Simulation summary

BaPd2Sb in Pnma, (100) surface, sites: 1
functional: RPA, on RPBE's structures
RPA adsorption energy of CO: -0.80 eV